Q: What does MACE-MPA-0 (machine-learned potential) give for GeSi5N8 (Pm)?
A: The conventional cell volume is 152.7 Å³, the number of atoms in the cell is 14 and the volume per atom is 10.90 Å³.

Q: What does PET-OMAD-S (machine-learned potential) give for TiPd2Zn (I4/mmm)?
A: The conventional cell volume (Z = 2) is 114.5 Å³ and the volume per atom is 14.32 Å³.

Q: What does r²SCAN+rVV10 give for PbSn$_{4}$Te$_{5}$ (R-3m)?
A: The conventional cell volume (hexagonal axes, Z = 3) is 966.3 Å³ and the volume per atom is 32.21 Å³.

Q: What does GGA-PBEsol give for SnSi9 (I-4m2)?
A: The conventional cell volume is 425.9 Å³, the number of formula units Z is 2 and the volume per atom is 21.30 Å³.

Task: estimate the HSE12s result for Mn$_{5}$CoSn$_{6}$ (Immm) (remark: doubtful).
Answer: conventional cell volume 552.0 Å³ and number of atoms in the cell 24

Task: estimate the r2SCAN meta-GGA result for HgSnSeTe (P3m1).
Answer: conventional cell volume 417.7 Å³, number of formula units Z 3 and volume per atom 34.81 Å³

Task: estimate the rVV10 result for HfZrTiTeSe$_{5}$ (P1).
Answer: conventional cell volume (9 atoms) 233.0 Å³ and volume per atom 25.89 Å³

Q: What does r²SCAN+rVV10 give for PbSbSeSF (C2/m)?
A: The conventional cell volume (20 atoms) is 478.4 Å³.

Q: What does GGA-PBE give for SnSi$_{3}$ (P-4m2)?
A: The conventional cell volume is 97.07 Å³ and the number of formula units Z is 1.

Task: estimate the PET-OMat-S+D3(BJ) (machine-learned potential) result for Bi2H2ClI3 (P3m1).
Answer: conventional cell volume 205.3 Å³ and number of atoms in the cell 8

Task: estimate the r2SCAN meta-GGA result for MgAlON (Pca2$_{1}$).
Answer: conventional cell volume 177.8 Å³ and number of atoms in the cell 16

Q: What does HSE06 hybrid DFT give for Cu$_{3}$NbTe$_{4}$ (I-42m)?
A: The conventional cell volume is 438.2 Å³ and the number of atoms in the cell is 16.

Task: estimate the r2SCAN meta-GGA result for Sr$_{2}$Ag$_{7}$ (Cmcm).
Answer: conventional cell volume 787.3 Å³, number of formula units Z 4 and volume per atom 21.87 Å³

Task: estimate the r²SCAN+rVV10 result for TlO(OH) (Pmn2$_{1}$).
Answer: conventional cell volume 89.20 Å³ and number of formula units Z 2

Q: What does HSE06 hybrid DFT give for PdTe$_{2}$Se$_{3}$ (Pm)?
A: The conventional cell volume is 151.3 Å³ and the number of formula units Z is 1.

Task: estimate the PET-OMat-S (machine-learned potential) result for BaSrMgZnN (Pmmm).
Answer: conventional cell volume 398.1 Å³, number of atoms in the cell 15 and volume per atom 26.54 Å³

Task: estimate the GGA-PBEsol result for CsAlO$_{2}$ (I4$_{1}$/amd).
Answer: conventional cell volume (16 atoms) 266.5 Å³

Task: estimate the r2SCAN meta-GGA result for Ag$_{2}$SnWO$_{6}$ (R-3).
Answer: conventional cell volume (hexagonal axes) 361.6 Å³ and number of formula units Z 3

Task: estimate the GGA-PBEsol result for ZrSn$_{5}$N$_{8}$ (R-3m).
Answer: conventional cell volume (hexagonal axes) 554.8 Å³ and number of atoms in the cell 42

Task: estimate the r²SCAN+rVV10 result for Cd$_{2}$Al$_{2}$S$_{5}$ (R3m).
Answer: conventional cell volume (hexagonal axes) 570.0 Å³, number of formula units Z 3 and volume per atom 21.11 Å³

Task: estimate the r2SCAN meta-GGA result for CoCu$_{4}$In (F-43m) (remark: not the ground state; doubtful).
Answer: conventional cell volume (24 atoms) 320.2 Å³

Task: estimate the r2SCAN meta-GGA result for Ti3GaC (Pmmm).
Answer: conventional cell volume (Z = 1) 71.80 Å³

Task: estimate the AM05 result for rock salt SnS.
Answer: conventional cell volume 189.7 Å³ and number of atoms in the cell 8

Task: estimate the PET-OMat-S+D3(BJ) (machine-learned potential) result for CdHgZn3S5 (R3m).
Answer: conventional cell volume (hexagonal axes, 30 atoms) 652.8 Å³